Calculated properties

| Crystal | Space group | Functional | Result |
|---|---|---|---|
| MoRu2Al | Fm-3m | MACE-MPA-0 (machine-learned potential) | cell volume V (16 atoms) 228.6 Å³ |
| MgZnSe2 | Pmn21 | DFT (PBEsol) | cell volume V 198.2 Å³; number of formula units Z 2 |
| MgCdC2N4 | R-3m | mBEEF | cell volume V (hexagonal axes) 294.3 Å³; number of formula units Z 3 |
| IrPtCu2 | P4mm | PET-OMat-S (machine-learned potential) | cell volume V (Z = 1) 54.14 Å³; volume per atom 13.53 Å³ |
| Rb2KPdCl5F | Cm | DFT (PBEsol) | cell volume V (Z = 2) 532.5 Å³ |
| Pb4CdS5 | I4/m | PET-MAD-S 1.6 (machine-learned potential) | cell volume V 510.1 Å³; number of formula units Z 2 |
| WV2C2 | R-3m | HSE06 hybrid DFT | cell volume V (hexagonal axes, 15 atoms) 158.0 Å³ |
| Ta2CrFe | Fm-3m | DFT (PBEsol) | cell volume V (16 atoms) 223.7 Å³ |